First-principles data

Mn₂GaAl (space group I4/mmm, #139); DFT (r2SCAN); volume of the conventional unit cell: 111.8 Å³; number of formula units Z: 2; volume per atom: 13.98 Å³
NIBr (space group C2/m, #12); r2SCAN+rVV10; volume of the conventional unit cell: 396.1 Å³; number of atoms in the cell: 12
YBe₂ (space group Fd-3m, #227); DFT (r2SCAN); volume of the conventional unit cell (Z = 8): 365.3 Å³
GeS (space group P6₃/mmc, #194); DFT (LDA); volume of the conventional unit cell (Z = 2): 75.10 Å³
BaSrGa₃Al (space group P3m1, #156); PET-OMAD-S (machine-learned potential); volume of the conventional unit cell (6 atoms): 161.4 Å³
GaAl₂P₃ (space group Imm2, #44); PBEsol+D3(BJ); volume of the conventional unit cell: 241.3 Å³; number of atoms in the cell: 12
Ag₃Ir (space group Pm-3m, #221); DFT (PBEsol); volume of the conventional unit cell (Z = 1): 63.36 Å³; volume per atom: 15.84 Å³
HfCuAg₂ (space group P4/nmm, #129); DFT (r2SCAN); volume of the conventional unit cell (48 atoms): 816.0 Å³
Ag; LAK; volume of the conventional unit cell: 77.49 Å³; number of atoms in the cell: 4; volume per atom: 19.37 Å³
Si₃B₄ (space group P-1, #2); DFT (r2SCAN); volume of the conventional unit cell (Z = 6): 546.8 Å³; volume per atom: 13.02 Å³
K₂₇NaLi₄Si₃₂ (space group R3, #146); r2SCAN+rVV10; volume of the conventional unit cell (hexagonal axes): 5724 Å³; number of atoms in the cell: 192
Co₄GeB (space group Pnma, #62); DFT (r2SCAN); volume of the conventional unit cell (Z = 4): 246.5 Å³
Na₂H₁₆SO₁₂ (space group P-1, #2); HSE06+D3; volume of the conventional unit cell (Z = 2): 518.4 Å³
wurtzite ZnTe (space group P63mc); DFT (r2SCAN); volume of the conventional unit cell: 114.3 Å³; number of formula units Z: 2; volume per atom: 28.58 Å³
chiolite (Na₅Al₃F₁₄); OFR2; volume of the conventional unit cell (44 atoms): 499.8 Å³
CaGa (space group Cmcm); DFT (r2SCAN); volume of the conventional unit cell (Z = 4): 205.8 Å³; volume per atom: 25.73 Å³
thortveitite-type Cd₂V₂O₇; DFT (PBEsol); volume of the conventional unit cell: 309.0 Å³; number of atoms in the cell: 22
Li₅I₂Br₃ (space group I4/mmm, #139); DFT (r2SCAN); volume of the conventional unit cell: 472.6 Å³; number of formula units Z: 2
Hf₂Ge (space group I4/mcm, #140); DFT (PBEsol); volume of the conventional unit cell: 224.8 Å³; number of atoms in the cell: 12; volume per atom: 18.73 Å³
Ta5W (space group P-3m1); BEEF-vdW; volume of the conventional unit cell: 107.6 Å³; number of formula units Z: 1
rock-salt KBr (space group Fm-3m); DFT (PBEsol); volume of the conventional unit cell: 281.8 Å³; number of atoms in the cell: 8
AlGa₃N₃P (space group Cm, #8); PET-MAD-S 1.6 (machine-learned potential); volume of the conventional unit cell (Z = 2): 210.3 Å³
ScGeTe₃ (space group P-31m, #162); HSE06+D3(BJ); volume of the conventional unit cell (Z = 2): 288.7 Å³
Ga₆AsN₅ (space group P31m, #157); GFN1-xTB (tight binding); volume of the conventional unit cell: 172.1 Å³; number of formula units Z: 1
In₃AlPSb₃ (space group Amm2, #38); r2SCAN+SOC; volume of the conventional unit cell (16 atoms): 499.1 Å³; volume per atom: 31.20 Å³
SnV₄Ge₅ (space group I-4, #82); DFT (PBEsol); volume of the conventional unit cell: 353.9 Å³; number of formula units Z: 2
La₂Pt₂IBr (space group C2/m, #12); rev-vdW-DF2; volume of the conventional unit cell (24 atoms): 759.8 Å³
PbSm2ZrO7 (space group Ama2); DFT (r2SCAN); volume of the conventional unit cell (Z = 4): 609.8 Å³
LaMo₅ (space group P4/mmm, #123); BEEF-vdW; volume of the conventional unit cell: 110.6 Å³; number of formula units Z: 1; volume per atom: 18.44 Å³
In₄P₂AsSb (space group Cm, #8); PET-OMat-S (machine-learned potential); volume of the conventional unit cell: 473.2 Å³; number of atoms in the cell: 16
CdSnO₃ (space group C2/m, #12); MACE-MPA-0+D3(BJ) (machine-learned potential); volume of the conventional unit cell: 273.1 Å³; number of formula units Z: 4
Ta₃Ga (space group P4/nmm, #129); DFT (r2SCAN); volume of the conventional unit cell (Z = 2): 140.1 Å³